## AlLi<sub>2</sub>Pd (F-43m)
DFT (LDA) results
unit cell volume: 213.3 Å³
number of atoms in the cell: 16

## PbI2 (Fd-3m)
r2SCAN+rVV10 results
unit cell volume: 2063 Å³
number of atoms in the cell: 48

## Mg<sub>3</sub>Mo<sub>3</sub>N<sub>10</sub>W<sub>2</sub> (P6<sub>3</sub>/mmc)
DFT-r2SCAN results
unit cell volume: 345.2 Å³
number of formula units Z: 2
volume per atom: 9.590 Å³

## BiMoN3 (Cmcm)
DFT-PBEsol results
unit cell volume (20 atoms): 283.3 Å³
volume per atom: 14.17 Å³

## CsLaSeTe (Pmm2)
DFT (LDA) results
unit cell volume: 197.0 Å³
number of atoms in the cell: 4

## CuGaSe<sub>2</sub> (P-4m2)
B3PW91 results
unit cell volume (4 atoms): 89.04 Å³

## CuLiRuSi (P4<sub>2</sub>/mmc)
DFT-r2SCAN results
unit cell volume (8 atoms): 92.64 Å³

## Sb5AsP6 (P31m)
r2SCAN+D3(BJ) results
unit cell volume (Z = 1): 321.6 Å³

## Cu<sub>2</sub>NiP<sub>4</sub>PtSr<sub>4</sub> (Imm2)
DFT-HSE06 results
unit cell volume: 500.0 Å³
number of atoms in the cell: 24
volume per atom: 20.84 Å³

## B35 FeGe
DFT-r2SCAN results
unit cell volume (6 atoms): 87.96 Å³

## CuGaSSe (Cc)
DFT-HSE06 results
unit cell volume: 327.9 Å³
number of atoms in the cell: 16

## As<sub>2</sub>BaO<sub>8</sub>Ti (P-3)
DFT-r2SCAN results
unit cell volume: 172.9 Å³
number of formula units Z: 1